DFT results

[DFT-PBEsol] ZrCuAl2 (P4/mmm): density of states within about 0.2 eV of the Fermi level = 0.394 states/eV per atom, mean Fermi velocity = 5.447 10⁵ m/s, shear modulus (Hill average) = 77.22 GPa, Young's modulus (Hill average) = 190.7 GPa, elastic constant C11 = 201.6 GPa, elastic constant C12 = 79.89 GPa
[r²SCAN+rVV10] Bi2O2(TeO3) (P1): net moment = 0.00 μB per atom
[DFT-r2SCAN] FeRuP4 (P2/m), temperature: 300 K: frequency below which heat is carried in 100 nm grains (50%) = 188 cm-1, frequency below which heat is carried in 100 nm grains (90%) = 317 cm-1
[DFT-HSE06] zinc-blende InP (F-43m), Be on In's site next to a vacancy of In (remark: Be_In–v_In(0) can rearrange into a lower defect; the host may rearrange around Be_In–v_In(0); Be_In–v_In can rearrange into a lower defect; v_In can rearrange into a lower defect): binding energy (positive if they attract) (Fermi level at mid-gap) = 1.27 eV